{"compound": "Ca3PbF8", "space_group": "Cmmm, orthorhombic", "method": "PET-MAD-S 1.6 (machine-learned potential)", "unit-cell volume (24 atoms) [Å³]": 347.3}
{"compound": "ZrSi2O6", "space_group": "C2, monoclinic", "method": "DFT-LDA", "unit-cell volume (Z = 2) [Å³]": 265.2}
{"compound": "rutile SnO2", "method": "optB88-vdW", "unit-cell volume [Å³]": 74.87, "number of atoms in the cell": 6, "volume per atom [Å³]": 12.48}
{"compound": "CeCoGe2", "space_group": "Cmcm", "method": "DFT (r2SCAN)", "unit-cell volume [Å³]": 296.3, "number of formula units Z": 4}
{"compound": "Au3Al2RhS6", "space_group": "C2/m", "method": "DFT (r2SCAN)", "unit-cell volume [Å³]": 458.8, "number of atoms in the cell": 24}
{"compound": "Sr2SnO4", "space_group": "Cmce, orthorhombic", "method": "DFT (r2SCAN)", "unit-cell volume [Å³]": 416.2, "number of atoms in the cell": 28, "volume per atom [Å³]": 14.86}
{"compound": "Ga5P2As3", "space_group": "C2, monoclinic", "method": "SOGGA", "unit-cell volume [Å³]": 427.0, "number of formula units Z": 2}
{"compound": "Na6VO4(O2)2", "space_group": "P21/m, monoclinic", "method": "hybrid DFT (HSE06)", "unit-cell volume (30 atoms) [Å³]": 428.1}
{"compound": "CaNb8O14", "space_group": "Pbam, orthorhombic", "method": "DFT (r2SCAN)", "unit-cell volume [Å³]": 559.4, "number of formula units Z": 2, "volume per atom [Å³]": 12.16}
{"compound": "YInN2", "space_group": "P4/mmm, tetragonal", "method": "DFT (PBEsol)", "unit-cell volume [Å³]": 54.96, "number of atoms in the cell": 4, "volume per atom [Å³]": 13.74}
{"compound": "cubic Laves phase PrPt2", "method": "MS2", "unit-cell volume (24 atoms) [Å³]": 458.2}
{"compound": "Nb4Co3IrPb4", "space_group": "P-43m, cubic", "method": "SevenNet-0 (machine-learned potential)", "unit-cell volume (Z = 1) [Å³]": 231.2, "volume per atom [Å³]": 19.26}
{"compound": "Tl2MgSiSe4", "space_group": "I-42m, tetragonal", "method": "r2SCAN+rVV10", "unit-cell volume (16 atoms) [Å³]": 419.4}
{"compound": "MnCo4Pd", "space_group": "P2/m, monoclinic", "method": "DFT (PBEsol)", "unit-cell volume (Z = 1) [Å³]": 69.51}
{"compound": "InGa3P4", "space_group": "Cm, monoclinic", "method": "DFT (PBE)", "unit-cell volume [Å³]": 358.2, "number of formula units Z": 2}
{"compound": "ThMo2O8", "space_group": "P-3m1", "method": "DFT (r2SCAN)", "unit-cell volume (Z = 1) [Å³]": 188.3}
{"compound": "Y2TiAu6", "space_group": "P6/mmm, hexagonal", "method": "DFT (PBEsol)", "unit-cell volume [Å³]": 172.6, "number of atoms in the cell": 9}
{"compound": "TaNbN", "space_group": "P4/nmm, tetragonal", "method": "PET-MAD-S 1.6 (machine-learned potential)", "unit-cell volume (Z = 2) [Å³]": 78.21, "volume per atom [Å³]": 13.03}
{"compound": "TiW5", "space_group": "C2/m, monoclinic", "method": "DFT-LDA", "unit-cell volume [Å³]": 183.6, "number of atoms in the cell": 12}
{"compound": "Mg3Cd3S4Te2", "space_group": "P3m1, trigonal", "method": "MACE-MPA-0 (machine-learned potential)", "unit-cell volume (12 atoms) [Å³]": 341.4}
{"compound": "VAu5", "space_group": "P2/m, monoclinic", "method": "HSEsol", "unit-cell volume [Å³]": 100.9, "number of formula units Z": 1}
{"compound": "ThCr2Si2-type BaPd2As2", "method": "SevenNet-0 (machine-learned potential)", "unit-cell volume [Å³]": 217.9, "number of formula units Z": 2}
{"compound": "Hf2Zr3NbN6", "space_group": "P3m1, trigonal", "method": "DFT (PBE)", "unit-cell volume [Å³]": 140.9, "number of formula units Z": 1, "volume per atom [Å³]": 11.74}
{"compound": "YAlO3", "space_group": "R-3c, rhombohedral", "method": "LAK", "unit-cell volume (hexagonal axes) [Å³]": 308.3, "number of formula units Z": 6}
{"compound": "SnSiO4", "space_group": "F-43m", "method": "SevenNet-0 (machine-learned potential)", "unit-cell volume [Å³]": 548.2, "number of formula units Z": 4}
{"compound": "Ca4(O2)F6", "space_group": "Cmmm", "method": "r2SCAN+rVV10", "unit-cell volume [Å³]": 318.2, "number of formula units Z": 2}
{"compound": "ZrS2", "space_group": "C2/m, monoclinic", "method": "DFT (PBEsol)", "unit-cell volume (18 atoms) [Å³]": 398.6}
{"compound": "Mg7Si4O14(OH)2", "space_group": "C2, monoclinic", "method": "hybrid DFT (HSE06)", "unit-cell volume [Å³]": 540.6, "number of atoms in the cell": 58}
{"compound": "MnCoC2", "space_group": "Pm", "method": "DFT (PBEsol)", "unit-cell volume (4 atoms) [Å³]": 31.29}
{"compound": "MoFe4Ni15", "space_group": "P4/mmm", "method": "DFT (r2SCAN)", "unit-cell volume [Å³]": 220.2, "number of formula units Z": 1}
{"compound": "SnGe3SSe3", "space_group": "Pm", "method": "DFT (PBEsol)", "unit-cell volume [Å³]": 179.0, "number of formula units Z": 1}
{"compound": "ZrGeSi4N8", "space_group": "Pm, monoclinic", "method": "DFT (PBE)", "unit-cell volume (Z = 1) [Å³]": 168.3}